DFT results

Sr8Si11 (Imm2, No. 44)
functional: r2SCAN
remark: metallic, and in good metals electrons carry most of the heat
B/G: 1.42
longitudinal wave speed c_L: 5.26 km s⁻¹
sound velocity v_T (shear mode): 3.17 km s⁻¹
average acoustic velocity: 3.51 km s⁻¹
Debye temperature (Θ_D): 354 K
κ_min: 0.74 W/mK

BaMgGeS4 (Fdd2, No. 43)
functional: r2SCAN+rVV10
B/G: 2.08
longitudinal wave speed c_L: 4.35 km s⁻¹
sound velocity v_T (shear mode): 2.35 km s⁻¹
average acoustic velocity: 2.63 km s⁻¹
Debye temperature (Θ_D): 264 K
κ_min: 0.58 W/mK

Ag2In2GeSe6 (Cc)
functional: r2SCAN+rVV10
B/G: 2.12
longitudinal wave speed c_L: 3.14 km s⁻¹
sound velocity v_T (shear mode): 1.69 km s⁻¹
average acoustic velocity: 1.89 km s⁻¹
Debye temperature (Θ_D): 190 K
κ_min: 0.41 W/mK

RhGeTe (Pbca, No. 61)
functional: r2SCAN
B/G: 1.53
longitudinal wave speed c_L: 5.13 km s⁻¹
sound velocity v_T (shear mode): 3.03 km s⁻¹
average acoustic velocity: 3.36 km s⁻¹
Debye temperature (Θ_D): 369 K
κ_min: 0.85 W/mK

SrMg4Ge2 (P42/mnm, No. 136)
functional: r2SCAN
remark: metallic, and in good metals electrons carry most of the heat
B/G: 1.44
longitudinal wave speed c_L: 5.25 km s⁻¹
sound velocity v_T (shear mode): 3.15 km s⁻¹
average acoustic velocity: 3.48 km s⁻¹
Debye temperature (Θ_D): 365 K
κ_min: 0.80 W/mK

La5YMg4 (P4/mmm, No. 123)
functional: r2SCAN
remark: metallic, and in good metals electrons carry most of the heat
B/G: 1.69
longitudinal wave speed c_L: 3.65 km s⁻¹
sound velocity v_T (shear mode): 2.10 km s⁻¹
average acoustic velocity: 2.33 km s⁻¹
Debye temperature (Θ_D): 218 K
κ_min: 0.43 W/mK

Ca4AlSi3 (Pmm2)
functional: r2SCAN
remark: metallic, and in good metals electrons carry most of the heat
B/G: 1.31
longitudinal wave speed c_L: 6.76 km s⁻¹
sound velocity v_T (shear mode): 4.16 km s⁻¹
average acoustic velocity: 4.59 km s⁻¹
Debye temperature (Θ_D): 468 K
κ_min: 0.98 W/mK

La6FeGe2S14 (P3, No. 143)
functional: r2SCAN
B/G: 2.40
longitudinal wave speed c_L: 4.67 km s⁻¹
sound velocity v_T (shear mode): 2.42 km s⁻¹
average acoustic velocity: 2.71 km s⁻¹
Debye temperature (Θ_D): 281 K
κ_min: 0.64 W/mK

La5Ru (C2/m)
functional: r2SCAN
remark: metallic, and in good metals electrons carry most of the heat
B/G: 1.66
longitudinal wave speed c_L: 2.56 km s⁻¹
sound velocity v_T (shear mode): 1.48 km s⁻¹
average acoustic velocity: 1.64 km s⁻¹
Debye temperature (Θ_D): 152 K
κ_min: 0.30 W/mK

Cu3Zn2 (Fdd2, No. 43)
functional: r2SCAN
remark: metallic, and in good metals electrons carry most of the heat
B/G: 2.79
longitudinal wave speed c_L: 4.85 km s⁻¹
sound velocity v_T (shear mode): 2.39 km s⁻¹
average acoustic velocity: 2.68 km s⁻¹
Debye temperature (Θ_D): 346 K
κ_min: 1.0 W/mK

CaUO2(SeO3)2 (P-1, No. 2)
functional: r2SCAN
B/G: 1.74
longitudinal wave speed c_L: 3.66 km s⁻¹
sound velocity v_T (shear mode): 2.09 km s⁻¹
average acoustic velocity: 2.32 km s⁻¹
Debye temperature (Θ_D): 278 K
κ_min: 0.71 W/mK

C4H5DyN2O7S (P21/c, No. 14)
functional: r2SCAN+rVV10
B/G: 2.05
longitudinal wave speed c_L: 4.72 km s⁻¹
sound velocity v_T (shear mode): 2.56 km s⁻¹
average acoustic velocity: 2.86 km s⁻¹
Debye temperature (Θ_D): 394 K
κ_min: 1.2 W/mK

BaSrAs6 (Cm, No. 8)
functional: r2SCAN+rVV10
remark: metallic, and in good metals electrons carry most of the heat
B/G: 1.68
longitudinal wave speed c_L: 3.83 km s⁻¹
sound velocity v_T (shear mode): 2.20 km s⁻¹
average acoustic velocity: 2.45 km s⁻¹
Debye temperature (Θ_D): 245 K
κ_min: 0.52 W/mK

MoRh4Ir (Cmmm)
functional: r2SCAN
remark: metallic, and in good metals electrons carry most of the heat
B/G: 1.74
longitudinal wave speed c_L: 6.13 km s⁻¹
sound velocity v_T (shear mode): 3.49 km s⁻¹
average acoustic velocity: 3.88 km s⁻¹
Debye temperature (Θ_D): 479 K
κ_min: 1.3 W/mK

Sr5Ga2N4 (Cmce, No. 64)
functional: r2SCAN
B/G: 1.62
longitudinal wave speed c_L: 4.78 km s⁻¹
sound velocity v_T (shear mode): 2.78 km s⁻¹
average acoustic velocity: 3.08 km s⁻¹
Debye temperature (Θ_D): 332 K
κ_min: 0.75 W/mK

Y3Au7Sn3 (P63/m, No. 176)
functional: r2SCAN
remark: metallic, and in good metals electrons carry most of the heat
B/G: 3.90
longitudinal wave speed c_L: 3.26 km s⁻¹
sound velocity v_T (shear mode): 1.43 km s⁻¹
average acoustic velocity: 1.61 km s⁻¹
Debye temperature (Θ_D): 173 K
κ_min: 0.44 W/mK

Sc2Se3 (Immm)
functional: r2SCAN
B/G: 1.48
longitudinal wave speed c_L: 4.73 km s⁻¹
sound velocity v_T (shear mode): 2.82 km s⁻¹
average acoustic velocity: 3.12 km s⁻¹
Debye temperature (Θ_D): 320 K
κ_min: 0.68 W/mK

Cr2VO6 (P42/mnm)
functional: r2SCAN+U
remark: metallic, and in good metals electrons carry most of the heat
B/G: 2.05
longitudinal wave speed c_L: 8.99 km s⁻¹
sound velocity v_T (shear mode): 4.89 km s⁻¹
average acoustic velocity: 5.45 km s⁻¹
Debye temperature (Θ_D): 763 K
κ_min: 2.3 W/mK

Fe5NiPt4 (Pmmm, No. 47)
functional: r2SCAN
remark: metallic, and in good metals electrons carry most of the heat
B/G: 2.59
longitudinal wave speed c_L: 4.81 km s⁻¹
sound velocity v_T (shear mode): 2.43 km s⁻¹
average acoustic velocity: 2.73 km s⁻¹
Debye temperature (Θ_D): 341 K
κ_min: 0.95 W/mK

CaRh4Ga2Si (R-3m, No. 166)
functional: r2SCAN
remark: metallic, and in good metals electrons carry most of the heat
B/G: 2.05
longitudinal wave speed c_L: 4.09 km s⁻¹
sound velocity v_T (shear mode): 2.23 km s⁻¹
average acoustic velocity: 2.48 km s⁻¹
Debye temperature (Θ_D): 297 K
κ_min: 0.77 W/mK

LaNi2Ga (Pmmn)
functional: r2SCAN
remark: metallic, and in good metals electrons carry most of the heat
B/G: 4.01
longitudinal wave speed c_L: 3.95 km s⁻¹
sound velocity v_T (shear mode): 1.71 km s⁻¹
average acoustic velocity: 1.93 km s⁻¹
Debye temperature (Θ_D): 218 K
κ_min: 0.59 W/mK

LaNiPtAl5 (Imm2, No. 44)
functional: r2SCAN
remark: metallic, and in good metals electrons carry most of the heat
B/G: 1.67
longitudinal wave speed c_L: 5.54 km s⁻¹
sound velocity v_T (shear mode): 3.19 km s⁻¹
average acoustic velocity: 3.55 km s⁻¹
Debye temperature (Θ_D): 404 K
κ_min: 0.97 W/mK

Nb5Ga3 (I4/mcm, No. 140)
functional: r2SCAN
remark: metallic, and in good metals electrons carry most of the heat
B/G: 1.79
longitudinal wave speed c_L: 6.10 km s⁻¹
sound velocity v_T (shear mode): 3.45 km s⁻¹
average acoustic velocity: 3.84 km s⁻¹
Debye temperature (Θ_D): 445 K
κ_min: 1.1 W/mK

ScNi2Al5 (I4/mmm, No. 139)
functional: r2SCAN
remark: metallic, and in good metals electrons carry most of the heat
B/G: 1.42
longitudinal wave speed c_L: 7.29 km s⁻¹
sound velocity v_T (shear mode): 4.39 km s⁻¹
average acoustic velocity: 4.86 km s⁻¹
Debye temperature (Θ_D): 593 K
κ_min: 1.5 W/mK